First-principles data

Crystal & Symmetry & System & experiment & Method & Calculated E_gap [eV] \\
\hline
MgNa3SbTe & P4/nmm, #129 & - & - & HSE06 hybrid DFT & 2.12 \\
dolomite MgCaC2O6 & R-3, #148 & (0001) biaxial strain, ε∥ = -3%, ε⊥ = 0 & - & HSE06@PBE & 7.30 \\
CaOHI & Pnma, #62 & - & - & an optimally tuned hybrid with spin-orbit coupling & 6.41 \\
galena (PbS) & Fm-3m & - & band gap 0.42 eV (300 K) & DFT (PBEsol) & 0.20 \\
Ca2PI & R-3m & -0.8% biaxial strain in the (11-20) plane & - & mBJ & 2.17 \\
MnCaO2 & P42/mmc, #131 & - & - & r2SCAN+U & 2.81 \\
smithsonite (ZnCO3) & R-3c & +3% biaxial strain in the (10-10) plane & - & GW (G0W0 from PBE) & 5.61 \\
SbSiSe3 & R-3, #148 & - & - & rev-vdW-DF2 & 0.34 \\
InSiTe3 & P-31m, #162 & - & - & G0W0 with spin-orbit coupling & 0.94 \\
BiTlF4 & C2/m, #12 & - & - & HSE06 hybrid DFT & 4.48 \\
InGa2As3 & Imm2 & - & - & DFT (PBEsol) & 0.19 \\
LaNiBN & P4/nmm & - & band gap 0 eV (a metal, no gap) & HSE06 hybrid DFT & 0.00 \\